r2SCAN gives CaAuF6 (space group No. 2) a TCW of -105 K.